Computed values

Formula; Symmetry; System; Functional; Remark; Highest-frequency Γ mode without LO–TO splitting [cm-1]
Gd1 Ni1 O2; No. 12; -; PBEsol+U; without LO-TO splitting; 642
Mg1 Nb1 Ni1 Zn1; No. 216; -; DFT-LDA; without LO-TO splitting; 306
As2 In7 Sb5; No. 160; -; r2SCAN meta-GGA; without LO-TO splitting; 208
Ga2Al2BSb5; R3m; -; PET-OMAD-S (machine-learned potential); without LO-TO splitting; 541
L12 Pt3Al; -; -; MEAM (force field); without LO-TO splitting; 358
Pb2SnZnTe4; P4/mmm; -; PET-MAD-S 1.6 (machine-learned potential); without LO-TO splitting; 135
Ni4 O8 Si1 Sn1; No. 216; under 4 GPa pressure; r2SCAN meta-GGA; without LO-TO splitting; 787
antiperovskite Ba3SnO; Pm-3m; +3% uniaxial strain along [001]; WC; without LO-TO splitting; 193
MnGeS3; P21/c; -; r2SCAN+rVV10; without LO-TO splitting; 445
Cu1 Ga2 Ni1 Pt4; No. 123; -; PET-OMat-S (machine-learned potential); without LO-TO splitting; 214
BaY2MgO5; Immm; -; r2SCAN meta-GGA; without LO-TO splitting; 827
Ca3 F2 Si1; No. 63; -; r2SCAN meta-GGA; without LO-TO splitting; 453
Al1 Hg1 In1 S2 Te2; No. 5; -; PET-MAD-S 1.6 (machine-learned potential); without LO-TO splitting; 436
Cu1 Hf1 In1 Pd1; No. 216; +4.5% (110) biaxial strain, out-of-plane dimension fixed; HSE06 hybrid DFT; without LO-TO splitting; 141
As1 Ba1 O6 V1; No. 149; -; r2SCAN meta-GGA; "has imaginary modes; without LO-TO splitting"; 735
Ba2 F6 Pb1; No. 71; +1.6% (010) biaxial strain; r2SCAN meta-GGA; without LO-TO splitting; 307